formula	space group	method	result
Er2Sn2O7	Fd-3m	r²SCAN	cell volume (Z = 8) 1102 Å³; volume per atom 12.52 Å³
Ca4 Cu3 Ni1 Si8	C2/m	HSE06	cell volume (Z = 2) 582.8 Å³
Al1 Cr4 Te8	F-43m	PBEsol	cell volume 1358 Å³; number of atoms in the cell 52
As2 Be5 Ge1 Se4	P-4m2	r2SCAN+rVV10	cell volume (Z = 1) 215.3 Å³
Cd2 O5 Sc2	P-1	r²SCAN	cell volume 466.9 Å³; number of formula units Z 4
Mg1 Mo1 O6 Se1	P213	r2SCAN+U	cell volume 558.4 Å³; number of atoms in the cell 36
orthorhombic-II ZrO2	-	r2SCAN+rVV10	cell volume 120.4 Å³; number of formula units Z 4; volume per atom 10.03 Å³
Ge1 Na1	I41/acd	SevenNet-l3i5 (machine-learned potential)	cell volume (32 atoms) 991.3 Å³
KCu15Zn8Sn8S32	P-4	r2SCANh	cell volume (Z = 1) 1299 Å³
Cu1 Ta1 Ti1	P4/nmm	r2SCAN+D3(BJ)	cell volume (Z = 2) 91.03 Å³
Mo1 O3	P-421m	SG4	cell volume (16 atoms) 224.8 Å³
VPt2Ga	Fm-3m	LDA	cell volume (16 atoms) 228.2 Å³; volume per atom 14.26 Å³